Calculated properties

Sr3Ga2Si (space group Pnma) | DFT (r2SCAN) | magnetization M 0.0 μB/atom
ThSn2O4 (space group #139) | r²SCAN+rVV10 | magnetization M 0.0 μB/atom